Simulation summary

| compound | space group | method | remark | electronic part of the linear electro-optic coefficient r61 [pm/V] | electronic part of the linear electro-optic coefficient r63 [pm/V] | electronic part of the linear electro-optic coefficient r43 [pm/V] | electronic part of the linear electro-optic coefficient r32 [pm/V] | electronic part of the linear electro-optic coefficient r22 [pm/V] | electronic part of the linear electro-optic coefficient r52 [pm/V] |
|---|---|---|---|---|---|---|---|---|---|
| BaAu2GeSe2S2 | C2 | r2SCAN and r2SCAN+rVV10 | signs depend on the cell's orientation | 1.39 | -1.72 | -1.73 | -1.59 | 1.57 | -1.41 |